When CsHgZnSe2 (Cmme) is calculated with HSE06, the E_f is -0.68 eV atom⁻¹.

When monoclinic AlCSiY2 (P2_1/m) is calculated with r2SCAN, the E_f is -0.61 eV atom⁻¹.

When orthorhombic BN2SbSr3 (Pnma) is calculated with r²SCAN+rVV10, the E_f is -1.27 eV atom⁻¹.

When orthorhombic Cr-Rh-Ga compound CrRh5Ga4 (Pmmm) is calculated with r2SCAN, the E_f is -0.62 eV atom⁻¹.

When trigonal Al5GaP5Sb (P3m1) is calculated with PET-OMat-S (machine-learned potential), the E_f is -0.48 eV atom⁻¹.

We ran rMS-RPBEl on tetragonal Rh-Cu-Au compound Rh8CuAu (P4/m) and found that its E_f is 0.08 eV atom⁻¹.

When tetragonal lanthanum manganese nickel germanide (LaMnNiGe2) (I-4m2) is calculated with r2SCAN, the E_f is -0.67 eV atom⁻¹.

We ran vdW-DF-C09 on Ag5SbS4 (C2/m) (remark: doubtful: it includes the strain energy of another functional's geometry) and found that its E_f is -0.17 eV atom⁻¹.

We ran B3LYP on BeAl2O4 (Pnma) and found that its E_f is -3.31 eV atom⁻¹. In the lab, it shows a formation enthalpy of -2301.2 kJ/mol (orthorhombic, 298 K).

We ran r2SCAN on cubic Sc-Mg-Al compound ScMg16Al12 (I-43m) and found that its E_f is -0.06 eV atom⁻¹.

We ran r2SCAN on IrAsS (Pmn21) and found that its E_f is -0.67 eV atom⁻¹.

We ran PET-OMat-S (machine-learned potential) on Pt3AuSb8 (R-3) and found that its E_f is -0.36 eV atom⁻¹.

We ran r2SCAN on AgPd3S4 (Pm-3n) and found that its E_f is -0.26 eV atom⁻¹.

We ran r²SCAN+U on MgSc2VO6 (P1) and found that its E_f is -3.30 eV atom⁻¹.

When trigonal Se2TaTe2Zr (P3m1) is calculated with PET-OMat-S (machine-learned potential) (remark: doubtful: it includes the strain energy of another functional's geometry), the E_f is -0.81 eV atom⁻¹.

When orthorhombic Ta-V-Pt compound Ta2VPt3 (Pmma) is calculated with r2SCAN, the E_f is -0.69 eV atom⁻¹.

When monoclinic Ge2NiO6Zn (C2/c) is calculated with r²SCAN+U, the E_f is -1.75 eV atom⁻¹.

When CoZnSb6 (C2/m) is calculated with r²SCAN+rVV10, the E_f is 0.01 eV atom⁻¹.

When Al2Te3 (Cc) is calculated with r²SCAN+rVV10, the E_f is -0.52 eV atom⁻¹. Experiment gives Al2Te3 (phase not stated) a formation enthalpy of -78 kcal/mol (298 K, combustion microbomb calorimetry).

When Pd4Ag3Hg (C2/m) is calculated with r2SCAN, the E_f is -0.11 eV atom⁻¹.

We ran RPA@PBEsol on rock-salt magnesium selenide (remark: doubtful: it includes the strain energy of another functional's geometry) and found that its E_f is -1.49 eV atom⁻¹. In the lab, it shows a formation enthalpy of -272 kJ/mol, or -1.41 eV/atom (NaCl type (B1), 298 K).

We ran r²SCAN+rVV10 on monoclinic tantalum triselenide (TaSe3) (P2_1/m) and found that its E_f is -0.76 eV atom⁻¹.

We ran rSCAN on Mg2NbO3 (P-3m1) and found that its E_f is -2.67 eV atom⁻¹.

When HfTi3Si2Ge2 (Pm) is calculated with LAK (remark: doubtful: it includes the strain energy of another functional's geometry), the E_f is -0.63 eV atom⁻¹.

We ran r²SCAN+rVV10 on monoclinic ordered Cs1.5K0.5InCl3 (C2/m) and found that its E_f is -1.83 eV atom⁻¹.

When Cu6SnTeSe4S4 (Imm2) is calculated with HSE06, the E_f is -0.19 eV atom⁻¹.

When monoclinic ordered Sn0.75Ge0.25Se (P2/c) is calculated with rMS-RPBEl, the E_f is -0.26 eV atom⁻¹.

We ran r²SCAN+U on orthorhombic Ga2MnO8Te (Cmmm) and found that its E_f is -1.76 eV atom⁻¹.

When orthorhombic Ag-Au compound Ag2Au (Cmcm) is calculated with r2SCAN, the E_f is -0.06 eV atom⁻¹.

When AgAl2AsTe2 (I-4m2) is calculated with r²SCAN+rVV10, the E_f is -0.43 eV atom⁻¹.

When orthorhombic B6Na3O13V (P2_12_12_1) is calculated with r²SCAN0, the E_f is -2.60 eV atom⁻¹.

We ran r²SCAN+rVV10 on rhombohedral calcium mercury oxide (CaHgO2) (R-3m) and found that its E_f is -1.95 eV atom⁻¹.